Simulation summary

- Co₂Ge (space group Pnma, orthorhombic): GGA-PBEsol conventional cell volume (Z = 4) 134.0 Å³
- AgAl (space group Pmmn, orthorhombic): GGA-PBE cell volume (4 atoms) 67.66 Å³
- Mn₃Co₄Sn (space group P4/mmm, tetragonal): SevenNet-l3i5 (machine-learned potential) cell volume (8 atoms) 103.8 Å³, volume per atom 12.97 Å³
- TiTaFe3Al (space group P63mc): r²SCAN volume of the conventional unit cell 162.0 Å³, number of atoms in the cell 12, volume per atom 13.50 Å³
- CsMnTiOF₅ (space group Imma, orthorhombic): r2SCAN+U conventional cell volume 582.5 Å³, number of atoms in the cell 36
- Hg₃(SO₄)S₂ (space group R3m, rhombohedral): rev-vdW-DF2 conventional cell volume (hexagonal axes) 715.5 Å³, number of formula units Z 3
- Pd₉HfPb₂ (space group P-3m1, trigonal): r²SCAN unit cell volume (12 atoms) 198.7 Å³, volume per atom 16.55 Å³
- Pd₅Pb (space group R32, rhombohedral): AM05 volume of the unit cell (hexagonal axes) 282.0 Å³, number of formula units Z 3
- HfTi₂C₂ (space group Immm, orthorhombic): r²SCAN cell volume V (10 atoms) 131.7 Å³
- Cu₂Hg₄S₅ (space group Amm2, orthorhombic): r²SCAN unit-cell volume 1022 Å³, number of atoms in the cell 44
- AgCuCdSiTe4 (space group I-4): r²SCAN unit cell volume 475.0 Å³, number of formula units Z 2
- LaMgB (space group Cmcm, orthorhombic): r²SCAN unit cell volume (Z = 4) 262.2 Å³
- 3C-SiC: PET-OMAD-S (machine-learned potential) volume of the unit cell 82.76 Å³, number of formula units Z 4
- SrAu₂Zn₉ (space group I4₁/amd, tetragonal): r²SCAN volume of the unit cell 802.1 Å³, number of formula units Z 4
- In₂P₂SnO₈ (space group P-3, trigonal): r2SCAN+rVV10 volume of the conventional unit cell (13 atoms) 203.0 Å³
- TiOsB (space group Cmcm, orthorhombic): GGA-PBE volume of the conventional unit cell 139.8 Å³, number of atoms in the cell 12
- Ba12Sr10CaMg (space group C2/m): r²SCAN volume of the unit cell 2819 Å³, number of formula units Z 2
- Ni₈Zr₇Ti (space group I4/mmm, tetragonal): EAM (force field) volume of the unit cell 493.2 Å³, number of formula units Z 2
- HfZr₃O₈ (space group Pmmm, orthorhombic): MACE-MPA-0 (machine-learned potential) conventional cell volume 158.2 Å³, number of atoms in the cell 12
- CGeSi₆ (space group Cm, monoclinic): GGA-PBEsol unit cell volume (Z = 2) 278.5 Å³, volume per atom 17.41 Å³
- Mn3Ge (space group Pm-3n): GGA-PBEsol cell volume V (8 atoms) 89.14 Å³, volume per atom 11.14 Å³
- BeCuAgSnTe₄ (space group I-4, tetragonal): GGA-PBEsol cell volume 444.8 Å³, number of atoms in the cell 16, volume per atom 27.80 Å³
- NbOs (space group Pm-3m, cubic): GGA-PBE unit cell volume (Z = 1) 32.36 Å³
- NaTaBr₆ (space group C2/m, monoclinic): PET-OMat-S+D3(BJ) (machine-learned potential) conventional cell volume 494.4 Å³, number of formula units Z 2
- MoCoNiSi₆ (space group I4mm, tetragonal): GGA-PBEsol cell volume V 245.1 Å³, number of atoms in the cell 18
- α-Ti: GFN1-xTB (tight binding) unit cell volume (2 atoms) 36.59 Å³
- HfZrO₄ (space group Cmmm, orthorhombic): SevenNet-0 (machine-learned potential) unit cell volume (12 atoms) 156.4 Å³
- SrZn₂Sb₂ (space group P-3m1, trigonal): GGA-PBEsol cell volume (Z = 1) 132.3 Å³
- (H₃O)₂Ca(SO₄)₂ (space group P-1, triclinic): r2SCAN+D3 unit cell volume (19 atoms) 214.3 Å³, volume per atom 11.28 Å³
- Ba3B6O11F2 (space group P21): r²SCAN unit-cell volume (44 atoms) 532.4 Å³
- MoCoGaC (space group P-3m1, trigonal): GGA-PBEsol unit cell volume 92.51 Å³, number of formula units Z 2, volume per atom 11.56 Å³
- Ir₂O₃ (space group R-3c, rhombohedral): GGA-PBEsol volume of the unit cell (hexagonal axes, 30 atoms) 324.9 Å³, volume per atom 10.83 Å³